crystal, symmetry, method, remark, result
UH₈C₁₄O₆, "C2/m, No. 12", r2SCAN+rVV10, elastically unstable, elastic constant C44 -2.6 GPa; elastic constant C55 11.1 GPa; elastic constant C66 2.5 GPa; elastic constant C15 -5.4 GPa; elastic constant C25 -12.4 GPa; elastic constant C35 -7.4 GPa
Ti4Rh2In5, P2/m, r²SCAN, -, elastic constant C46 1.5 GPa
Zn₉Sc₂Y, "R3̄m, No. 166", r²SCAN, -, elastic constant C11 156 GPa; elastic constant C12 59.6 GPa; elastic constant C13 55.4 GPa; elastic constant C33 173 GPa; elastic constant C44 58.6 GPa; elastic constant C14 0.3 GPa
AgTmGe, "P6̄2m, No. 189", r²SCAN, -, elastic constant C11 168 GPa; elastic constant C12 53.6 GPa; elastic constant C13 63.6 GPa; elastic constant C33 169 GPa; elastic constant C44 66.6 GPa
MoNb₁₂O₃₃, "P1, No. 1", r²SCAN, -, elastic constant C11 293 GPa; elastic constant C12 128 GPa; elastic constant C13 112 GPa; elastic constant C22 296 GPa; elastic constant C23 79.7 GPa; elastic constant C33 302 GPa
Na2TiSi4O11, I4/m, r²SCAN, -, elastic constant C16 -1.6 GPa
Nb6Cr5Al, Immm, r²SCAN, -, elastic constant C44 44.4 GPa; elastic constant C55 87.3 GPa
Ga₂ZnPdSr₂, "Ibam, No. 72", r²SCAN, -, elastic constant C44 23.2 GPa; elastic constant C55 36.2 GPa; elastic constant C66 25.4 GPa
Ni₄TbSi, "Cmmm, No. 65", r²SCAN, -, elastic constant C11 258 GPa; elastic constant C12 104 GPa; elastic constant C13 115 GPa; elastic constant C22 284 GPa; elastic constant C23 119 GPa; elastic constant C33 321 GPa
C10H22N4O10, C2, r2SCAN+rVV10, -, elastic constant C44 3.3 GPa; elastic constant C55 17.8 GPa; elastic constant C66 2.0 GPa; elastic constant C15 -3.1 GPa; elastic constant C25 -0.1 GPa; elastic constant C35 0.4 GPa
Pt₇SrBa₂B₂, "R3̄m, No. 166", r²SCAN, -, elastic constant C11 225 GPa; elastic constant C12 91.1 GPa; elastic constant C13 82.1 GPa; elastic constant C33 193 GPa; elastic constant C44 39.4 GPa; elastic constant C14 5.7 GPa
Ta₂CrF₁₂, "P1̄, No. 2", r2SCAN+U+rVV10, -, elastic constant C11 31.4 GPa; elastic constant C12 10.9 GPa; elastic constant C13 13.7 GPa; elastic constant C22 57.5 GPa; elastic constant C23 16.4 GPa; elastic constant C33 36.1 GPa
In₂CaSi₂O₈, "P2₁/c, No. 14", r²SCAN, -, elastic constant C11 95.0 GPa; elastic constant C12 62.2 GPa; elastic constant C13 63.0 GPa; elastic constant C22 131 GPa; elastic constant C23 64.0 GPa; elastic constant C33 139 GPa
AlAu₆Ge₂, "C2/m, No. 12", r²SCAN, -, elastic constant C46 -6.6 GPa
CuRhLa, "Imma, No. 74", r²SCAN, -, elastic constant C44 33.3 GPa; elastic constant C55 34.1 GPa; elastic constant C66 7.1 GPa
FeVP₄O₁₄, "P1, No. 1", r2SCAN+U, -, elastic constant C24 -4.5 GPa; elastic constant C25 -1.5 GPa; elastic constant C26 20.3 GPa; elastic constant C34 -5.0 GPa; elastic constant C35 -4.2 GPa; elastic constant C36 29.4 GPa
jacutingaite (Pt₂HgSe₃), -, r²SCAN, -, elastic constant C11 124 GPa; elastic constant C12 49.4 GPa; elastic constant C13 39.7 GPa; elastic constant C33 74.0 GPa; elastic constant C44 13.5 GPa; elastic constant C14 4.7 GPa
CoZr₂As, "P2₁/m, No. 11", r²SCAN, -, elastic constant C11 271 GPa; elastic constant C12 92.1 GPa; elastic constant C13 79.5 GPa; elastic constant C22 226 GPa; elastic constant C23 99.7 GPa; elastic constant C33 207 GPa
IrTi₃N, "Cmcm, No. 63", r²SCAN, -, elastic constant C44 107 GPa; elastic constant C55 123 GPa; elastic constant C66 107 GPa
SrZnNiP₂O₈, "P1̄, No. 2", r2SCAN+U, -, elastic constant C11 200 GPa; elastic constant C12 67.6 GPa; elastic constant C13 67.4 GPa; elastic constant C22 114 GPa; elastic constant C23 62.6 GPa; elastic constant C33 152 GPa
Ga₅PtIrLa, "Imm2, No. 44", r²SCAN, -, elastic constant C11 162 GPa; elastic constant C12 84.5 GPa; elastic constant C13 54.0 GPa; elastic constant C22 159 GPa; elastic constant C23 88.2 GPa; elastic constant C33 159 GPa
C₃H₁₀CaCl₂N₂O₄, "P1̄, No. 2", r2SCAN+rVV10, -, elastic constant C45 -1.0 GPa; elastic constant C46 -2.1 GPa; elastic constant C56 2.0 GPa
kröhnkite-type Na₂Cd(SO₄)₂·2H₂O, -, r²SCAN, -, elastic constant C46 -1.8 GPa
GaCuTi₂, "P4/mmm, No. 123", r²SCAN, -, elastic constant C11 175 GPa; elastic constant C12 97.3 GPa; elastic constant C13 110 GPa; elastic constant C33 187 GPa; elastic constant C44 109 GPa; elastic constant C66 75.4 GPa